We ran r2SCAN on W2ReC3 in P-6m2 (remark: the crystal is unstable) and found that its energy given off on taking up solid Ni is 1.29 eV per Ni atom.